{"formula": "tetragonal strontium titanium oxide (SrTi3O6)", "sg": "P4/mmm, tetragonal", "xc": "PBEsol+U", "cell volume V (10 atoms) [Å³]": 117.6, "volume per atom [Å³]": 11.76}
{"formula": "cubic intermetallic HfPdAgAl", "sg": "F-43m, cubic", "xc": "DFT (LDA)", "conventional cell volume [Å³]": 258.8, "number of atoms in the cell": 16, "volume per atom [Å³]": 16.17}
{"formula": "tetragonal Ba4Cu7Sc2AlO6", "sg": "I4/mmm, tetragonal", "xc": "DFT (r2SCAN)", "unit cell volume [Å³]": 668.4, "number of formula units Z": 2}
{"formula": "monoclinic zirconium titanium gallium nitride (Zr2Ti4Ga3N3)", "sg": "C2/c, monoclinic", "xc": "DFT (r2SCAN)", "conventional cell volume (48 atoms) [Å³]": 655.2}
{"formula": "InSb2S4I", "sg": "C2/m", "xc": "r2SCAN+rVV10", "cell volume [Å³]": 407.5, "number of atoms in the cell": 16, "volume per atom [Å³]": 25.47}
{"formula": "orthorhombic intermetallic Sr3AgAl4", "sg": "Pmmn, orthorhombic", "xc": "DFT (r2SCAN)", "volume of the conventional unit cell [Å³]": 460.2, "number of formula units Z": 2, "volume per atom [Å³]": 28.76}
{"formula": "cubic intermetallic ScAg5", "sg": "F-43m, cubic", "xc": "DFT (PBEsol)", "volume of the unit cell [Å³]": 433.8, "number of atoms in the cell": 24, "volume per atom [Å³]": 18.08}
{"formula": "Mg2CdTeSe2", "sg": "Cmc21", "xc": "r2SCAN+rVV10", "cell volume [Å³]": 692.6, "number of atoms in the cell": 24, "volume per atom [Å³]": 28.86}
{"formula": "tetragonal palladium carbide (Pd2C)", "sg": "I4/mcm, tetragonal", "xc": "mBEEF", "remark": "doubtful", "volume of the conventional unit cell (Z = 4) [Å³]": 146.5}
{"formula": "orthorhombic titanium vanadium sulfide (Ti3VS8)", "sg": "Immm, orthorhombic", "xc": "MACE-MPA-0 (machine-learned potential)", "volume of the unit cell [Å³]": 457.0, "number of atoms in the cell": 24, "volume per atom [Å³]": 19.04}
{"formula": "hexagonal chromium disilicide", "sg": "P6_422, hexagonal", "xc": "PET-OMAD-S (machine-learned potential)", "volume of the conventional unit cell (9 atoms) [Å³]": 104.4}
{"formula": "δ′-dititanium nitride", "xc": "AM05", "unit cell volume [Å³]": 148.5, "number of formula units Z": 4}